First-principles data

* Cs2CrF6 (Fm-3m): r²SCAN+U main component V_zz of the EFG tensor at Cs 0.82 ×10²¹ V/m², η_Q(Cs) 0.00, modulus of the cesium nuclear quadrupole coupling e²Qq/h 0.068 MHz, highest Cs NQR frequency 0.015 MHz, main component V_zz of the EFG tensor at Cr 10.9 ×10²¹ V/m², η_Q(Cr) 0.00
* MgPd2CuH (P4/mmm): r2SCAN meta-GGA main component V_zz of the EFG tensor at H 0.24 ×10²¹ V/m², η_Q(H) 0.00, modulus of the hydrogen nuclear quadrupole coupling e²Qq/h 0.016 MHz, highest H NQR frequency 0.012 MHz
* Ni₂NbBO₆ (Pnma): r²SCAN+U main component V_zz of the EFG tensor at Ni -0.87 ×10²¹ V/m², η_Q(Ni) 0.95, modulus of the nickel nuclear quadrupole coupling e²Qq/h 3.40 MHz, highest Ni NQR frequency 1.94 MHz, main component V_zz of the EFG tensor at Nb 9.60 ×10²¹ V/m², η_Q(Nb) 0.74
* AcAlMoO₆ (P312): r2SCAN meta-GGA main component V_zz of the EFG tensor at Al -0.47 ×10²¹ V/m², η_Q(Al) 0.00, modulus of the aluminum nuclear quadrupole coupling e²Qq/h 1.66 MHz, highest Al NQR frequency 0.498 MHz, main component V_zz of the EFG tensor at Ac -15.4 ×10²¹ V/m², η_Q(Ac) 0.00
* LaCo2Ga2B (P4/mmm): r2SCAN meta-GGA main component V_zz of the EFG tensor at B 1.77 ×10²¹ V/m², η_Q(B) 0.00, modulus of the boron nuclear quadrupole coupling e²Qq/h 1.74 MHz, highest B NQR frequency 0.868 MHz
* Zr₂CoSi (P2₁/m): r2SCAN meta-GGA main component V_zz of the EFG tensor at Co 3.78 ×10²¹ V/m², η_Q(Co) 0.46, modulus of the cobalt nuclear quadrupole coupling e²Qq/h 38.4 MHz, highest Co NQR frequency 8.04 MHz, main component V_zz of the EFG tensor at Si 1.43 ×10²¹ V/m², η_Q(Si) 0.62
* K₂Fe(CO₃)₂ (C2/m): r²SCAN+U main component V_zz of the EFG tensor at K 2.04 ×10²¹ V/m², η_Q(K) 0.03, modulus of the potassium nuclear quadrupole coupling e²Qq/h 2.97 MHz, highest K NQR frequency 1.48 MHz, main component V_zz of the EFG tensor at Fe -17.2 ×10²¹ V/m², η_Q(Fe) 0.84
* Y₈Au₃Te₄Se (R-3m): r²SCAN+rVV10 main component V_zz of the EFG tensor at Se 3.34 ×10²¹ V/m², η_Q(Se) 0.00